Simulation summary

| Compound | Symmetry | Functional | Result |
|---|---|---|---|
| AlIn6P7 | R3m | GFN1-xTB (tight binding) | unit-cell volume (hexagonal axes) 1083 Å³; number of formula units Z 3 |
| Sn4Cu2Bi | R-3m | r2SCAN+SOC | unit-cell volume (hexagonal axes) 507.4 Å³; number of atoms in the cell 21 |
| Si7C6Ge | R3m | rev-vdW-DF2 | unit-cell volume (hexagonal axes) 508.4 Å³; number of formula units Z 3; volume per atom 12.10 Å³ |
| AlInAg2 | P4/mmm | r2SCAN | unit-cell volume 74.32 Å³; number of formula units Z 1 |